Simulation summary

crystal; space group; case; functional; result; experimental value
AuSn:Pd (4 Pd_Au per 10 Au sites); -; -; r2SCAN; "relative volume change upon formation from the pure elements -1.89 %; formation energy relative to the pure elements -0.352 eV/atom; energy above the convex hull of competing phases -0.0073 eV/atom"; -
Li-Ag-Bi compound Li26AgBi9; P63/mcm; -; r²SCAN+rVV10, quasi-harmonic to first order, at constant pressure, with the electrons' part, if any; heat capacity at constant pressure at 300 K (r2SCAN) 824 J/(mol K); -
rhodium gallium silicide (Rh4Ga3Si); I4/mmm; -; r2SCAN; "distance to the convex hull 63 meV/atom; cohesive energy per atom 5.06 eV per atom; electronic density of states at the Fermi level N(EF) 0.30 per eV per atom; bare electronic specific heat coefficient γ 5.76 mJ/(mol K²); crystallographic density Dx 10.06 g cm⁻³"; -
iron germanide (FeGe2); I4/mcm; (110) biaxial strain, ε∥ = +2.4%, ε⊥ = 0; PBEsol+DMFT; Sommerfeld parameter γ 36.84 mJ/(mol K²); -
sodium nickel fluoride (Na3NiF6); P21/c; -; r²SCAN+U; "vib. entropy (50 K) 19 J/(mol K); vib. entropy (100 K) 70 J/(mol K); vib. entropy (200 K) 174 J/(mol K); vib. entropy (298 K) 255 J/(mol K); vib. entropy (600 K) 416 J/(mol K); vib. entropy (1000 K) 540 J/(mol K)"; -
Ti2Ni9Ir; C2/m; -; r2SCAN; "distance to the convex hull 54 meV/atom; cohesive energy per atom 5.16 eV per atom; electronic density of states at the Fermi level N(EF) 0.86 per eV per atom; bare electronic specific heat coefficient γ 24.4 mJ/(mol K²); crystallographic density Dx 9.86 g cm⁻³; heat of formation with spin-orbit effects included -0.297 eV per atom"; -
lanthanum palladium gallium germanide (La2PdGa3Ge4); P-4m2; -; r2SCAN; "distance to the convex hull 108 meV/atom; cohesive energy per atom 4.14 eV per atom; electronic density of states at the Fermi level N(EF) 0.29 per eV per atom; bare electronic specific heat coefficient γ 6.8 mJ/(mol K²); crystallographic density Dx 7.13 g cm⁻³"; -
CuCr2PuO8; Cmmm; -; r²SCAN+U; "distance to the convex hull 147 meV/atom; electronic density of states at the Fermi level N(EF) 0.36 per eV per atom; bare electronic specific heat coefficient γ 10.2 mJ/(mol K²); crystallographic density Dx 6.87 g cm⁻³; N(EF) including spin-orbit coupling 0.35 per eV per atom"; -
cobalt aluminum germanide (Co6AlGe); P4/mmm; -; r2SCAN; "distance to the convex hull 27 meV/atom; cohesive energy per atom 4.61 eV per atom; electronic density of states at the Fermi level N(EF) 0.39 per eV per atom; bare electronic specific heat coefficient γ 7.36 mJ/(mol K²); crystallographic density Dx 8.32 g cm⁻³"; -
tetragonal Cu3SnS4; -; -; r2SCAN; "distance to the convex hull 0.0 meV/atom; cohesive energy per atom 3.78 eV per atom; electronic density of states at the Fermi level N(EF) 0.48 per eV per atom; bare electronic specific heat coefficient γ 9.12 mJ/(mol K²); crystallographic density Dx 4.73 g cm⁻³; heat of formation with spin-orbit effects included -0.434 eV per atom"; density 4.56 g/cm³ (kuramite, calculated from cell, X-ray)
titanium tin hydride (Ti3SnH2); Ama2; -; r2SCAN; "distance to the convex hull 12 meV/atom; cohesive energy per atom 4.14 eV per atom; electronic density of states at the Fermi level N(EF) 0.57 per eV per atom; bare electronic specific heat coefficient γ 8.10 mJ/(mol K²); crystallographic density Dx 5.77 g cm⁻³; heat of formation with spin-orbit effects included -0.473 eV per atom"; -
Zr-Be compound ZrBe; Cmcm; -; r2SCAN; "distance to the convex hull 64 meV/atom; cohesive energy per atom 4.84 eV per atom; electronic density of states at the Fermi level N(EF) 0.72 per eV per atom; bare electronic specific heat coefficient γ 3.40 mJ/(mol K²); crystallographic density Dx 5.13 g cm⁻³"; -
Ruddlesden-Popper Sr3Fe2O6; I4/mmm; -; r²SCAN+U, quasi-harmonic to first order, at constant pressure, with the electrons' part, if any; heat capacity at constant pressure at 300 K (r2SCAN+U) 233 J/(mol K); -
barium aluminum silicide (Ba3Al3Si2); Cmcm; -; r2SCAN; "distance to the convex hull 46 meV/atom; cohesive energy per atom 3.67 eV per atom; electronic density of states at the Fermi level N(EF) 0.32 per eV per atom; bare electronic specific heat coefficient γ 5.92 mJ/(mol K²); crystallographic density Dx 3.81 g cm⁻³"; -
strontium iron ruthenium oxide (SrFeRuO6); P312; -; r²SCAN+U; "vib. entropy (50 K) 12.6 J/(mol K); vib. entropy (100 K) 44.1 J/(mol K); vib. entropy (200 K) 110.7 J/(mol K); vib. entropy (298 K) 171.0 J/(mol K); vib. entropy (600 K) 304.2 J/(mol K); vib. entropy (1000 K) 414.0 J/(mol K)"; -
Ir-Rh-Co compound Ir8Rh2Co; C2/m; -; PBEsol+DMFT; Sommerfeld parameter γ 35.87 mJ/(mol K²); -
potassium lead selenide (K6PbSe4); P63mc; -; r²SCAN+rVV10, harmonic; "edge wavenumber ratio ν_high/ν_low for the first gap in the r2SCAN lattice vibration spectrum (1 in the absence of a gap) 1; zero-point energy EZP from r2SCAN phonons 17.9 meV/atom; vibrational contribution to the entropy at 298 K using the r²SCAN functional 524 J/(mol K)"; -
cobalt aluminum silicide (CoAlSi); Pnma; -; PBEsol+DMFT; Sommerfeld parameter γ 4.848 mJ/(mol K²); -
Zn2NBr; Pna21; -; r2SCAN; "vib. entropy (50 K) 24.0 J/(mol K); vib. entropy (100 K) 57.2 J/(mol K); vib. entropy (200 K) 103.6 J/(mol K); vib. entropy (298 K) 135.6 J/(mol K); vib. entropy (600 K) 198.4 J/(mol K); vib. entropy (1000 K) 247.6 J/(mol K)"; -
scandium hafnium palladium silicide (ScHf2Pd4Si4); Immm; -; r2SCAN; "distance to the convex hull 23 meV/atom; cohesive energy per atom 5.61 eV per atom; electronic density of states at the Fermi level N(EF) 0.46 per eV per atom; bare electronic specific heat coefficient γ 12.0 mJ/(mol K²); crystallographic density Dx 8.83 g cm⁻³; heat of formation with spin-orbit effects included -0.894 eV per atom"; -
Ti-Ga-Al compound Ti4GaAl3; Pmmm; -; r2SCAN; "distance to the convex hull 6 meV/atom; cohesive energy per atom 4.51 eV per atom; electronic density of states at the Fermi level N(EF) 0.67 per eV per atom; bare electronic specific heat coefficient γ 12.64 mJ/(mol K²); crystallographic density Dx 4.46 g cm⁻³"; -
Zr-Ti-Ag compound ZrTiAg; I4mm; -; PBEsol+DMFT; Sommerfeld parameter γ 4.344 mJ/(mol K²); -
Ta-Nb compound Ta7Nb9; Pm-3m; -; r2SCAN; "distance to the convex hull 11 meV/atom; cohesive energy per atom 7.09 eV per atom; electronic density of states at the Fermi level N(EF) 1.34 per eV per atom; bare electronic specific heat coefficient γ 50.6 mJ/(mol K²); crystallographic density Dx 12.09 g cm⁻³; heat of formation with spin-orbit effects included 0.000 eV per atom"; -
potassium lithium silver chloride (KLiAg2Cl6); P1; -; r²SCAN+rVV10; "distance to the convex hull 40 meV/atom; cohesive energy per atom 2.90 eV per atom; electronic density of states at the Fermi level N(EF) 0.10 per eV per atom; bare electronic specific heat coefficient γ 2.3 mJ/(mol K²); crystallographic density Dx 3.23 g cm⁻³"; -
Mn2Zr2CSn2; I4/mmm; with the lattice vectors of Mn2Zr2CGe2; PBEsol+DMFT; Sommerfeld parameter γ 52.409 mJ/(mol K²); -
iron silicide (Fe8Si); I4/mmm; -; PBEsol+DMFT; Sommerfeld parameter γ 61.137 mJ/(mol K²); -
RhIr5B4; C2/m; -; r2SCAN; "distance to the convex hull 6 meV/atom; cohesive energy per atom 6.84 eV per atom; electronic density of states at the Fermi level N(EF) 0.33 per eV per atom; bare electronic specific heat coefficient γ 7.8 mJ/(mol K²); crystallographic density Dx 15.77 g cm⁻³; heat of formation with spin-orbit effects included -0.244 eV per atom"; -
nickel palladium sulfide (NiPd3S4); P42/m; -; r2SCAN; "vib. entropy (50 K) 16.0 J/(mol K); vib. entropy (100 K) 58.4 J/(mol K); vib. entropy (200 K) 142.4 J/(mol K); vib. entropy (298 K) 208.0 J/(mol K); vib. entropy (600 K) 338.4 J/(mol K); vib. entropy (1000 K) 437.6 J/(mol K)"; -
FeCoPd2As2; P-4m2; -; PBEsol+DMFT; Sommerfeld parameter γ 29.184 mJ/(mol K²); -
C5H9N2NaO6; P-1; -; r²SCAN+rVV10; "Cv (T = 50 K) 60 J/(mol K); Cv (T = 100 K) 122 J/(mol K); Cv (T = 200 K) 202 J/(mol K); Cv (T = 298 K) 264 J/(mol K); Cv (T = 600 K) 386 J/(mol K); Cv (T = 1000 K) 460 J/(mol K)"; -
Zr3NbSe8; R-3m; sheet, 1 layer; PBEsol+DMFT; Sommerfeld parameter γ 17.46 mJ/(mol K²); -
silver chromium oxide (Ag3Cr2O8); Cmce; -; r2SCAN; "distance to the convex hull 23 meV/atom; cohesive energy per atom 4.14 eV per atom; electronic density of states at the Fermi level N(EF) 0.29 per eV per atom; bare electronic specific heat coefficient γ 8.8 mJ/(mol K²); crystallographic density Dx 5.28 g cm⁻³"; -